[r2SCAN] YCuOS (space group Pmmn): effective hole mass parallel to b = 0.47 m0, m*_h,a = 6.3 m0
[PBEsol] Cs3TaS4 (space group I-42m): directionally averaged hole effective mass (harmonic mean) = 1.997 m0
[r2SCAN] SrZn2N2(10-10) slab (space group P-3m1): surface energy σ = 0.9 J/m²
[HSE06, of the electrons alone, at long wavelengths] α-quartz GeO2 (space group P3121): Δn = 0.022, n = 1.660; vs measured: size of the birefringence = 0.04 (hexagonal), refractive index = 1.735 (quartz)
[r2SCAN+rVV10 with HSE06 band edges] ThNI (space group P4/nmm), I_N defect, at the allowed chemical potentials that minimize its formation energy: ΔH_f (E_F = E_VBM + E_g/2) = 4.37 eV
[r2SCAN] CaPt2SnSi (space group P4/nmm): V/N = 20 Å3/atom
[r2SCAN] Na2Mn2OSe2 (space group I4/mmm): modulus of the manganese nuclear quadrupole coupling e²Qq/h = 56.9 MHz, highest Mn NQR frequency = 17.1 MHz, oxygen electric field gradient (V_zz) = -5.09 ×10²¹ V/m², O-site field-gradient asymmetry parameter = 0.00, modulus of the oxygen nuclear quadrupole coupling e²Qq/h = 3.15 MHz, highest O NQR frequency = 0.945 MHz
[HSE06] monoclinic HfO2 (space group P21/c), Ca on Hf's site next to interstitial H: defect magnetic moment μ in the q = -1 state = 0 μ_B, defect magnetic moment μ in the q = -3 state = 0 μ_B
[r2SCAN] RhIrZn2 (space group Cm): electronic DOS at the Fermi energy = 0.30 per eV per atom
[r2SCAN] Mg3Ta2O8 (space group C2/c): average electron effective mass = 8.60 m0
[r2SCAN+rVV10] Hf3CBi2 (space group Immm): abs. cross section per particle volume (small sphere in water, 400–700 nm) = 13 μm²/μm³, abs. cross section per particle volume (small sphere in water, 700–1350 nm) = 6.7 μm²/μm³
[HSE06 + SOC] wurtzite CdO, n-type conduction: highest power factor normalised by the relaxation time at 300 K = 1.6 ×10¹⁰ W/(m K² s), highest power factor normalised by the relaxation time at 600 K = 4.5 ×10¹⁰ W/(m K² s), highest power factor normalised by the relaxation time at 900 K = 8.1 ×10¹⁰ W/(m K² s)
[PBEsol] CrCu3Se4 (space group P-43m): computed electronic band gap = 0.0 eV
[r2SCAN+rVV10] NaH6TeO6F (space group R3), at 300 K: lattice contribution to the thermal conductivity parallel to a = 2.2 W/m·K, lattice thermal conductivity along the b axis = 2.2 W/m·K, κ_L along c = 2.8 W/m·K
[r2SCAN0] Ag8Bi7VF32 (space group I4/mmm): V/N = 15 Å3/atom
[r2SCAN] VAl5 (space group P6322): distance between nearest aluminum atoms = 2.74 Å, closest V–Al contact distance = 2.74 Å
[r2SCAN] LaPdAgSn2 (space group I-4m2): lanthanum electric field gradient (V_zz) = 1.46 ×10²¹ V/m², La-site field-gradient asymmetry parameter = 0.00, modulus of the lanthanum nuclear quadrupole coupling e²Qq/h = 7.27 MHz, highest La NQR frequency = 1.56 MHz, palladium electric field gradient (V_zz) = -0.84 ×10²¹ V/m², Pd-site field-gradient asymmetry parameter = 0.00
[r2SCAN+rVV10] Pnma Ca2GeO4(101) on P63/mmc MoTe2(0001): interfacial work of separation = 0.361 J/m², shortest distance across the interface = 3.07 Å, interface dipole potential = -0.680 eV
[r2SCAN] ZrTaW4 (space group F-43m): DOS at E_F with SOC = 0.46 per eV per atom, spin-orbit-corrected cohesive energy E_coh = 7.29 eV/atom
[HSE06] MnCo2Pd (space group P3m1): magnetization M = 2.1 μB/atom
[r2SCAN+rVV10 and r2SCAN] RbInTe2 (space group I4/mcm): ν of the strongest IR band = 147 cm^-1, intensity of the strongest IR band = 226 km/mol, total intensity of the IR-active modes = 440 km/mol, largest ω_LO among the polar modes = 178 cm^-1
[r2SCAN] La3Ti2Ge4N11(100) slab (space group P4): surface energy σ = 1.9 J/m²
[r2SCAN] Sc3Pd5 (space group Cmcm): mass per unit volume = 8.20 g/cm3, energy above the lowest-energy combination of other phases = -5 meV per atom, cohesive energy E_c = 4.99 eV/atom, density of states at the Fermi level = 0.39 per eV per atom
[r2SCAN] Y6Cu5Zn (space group Cmmm): λ at the reflectance dip = 400 nm, reflectivity at the dip = 31 %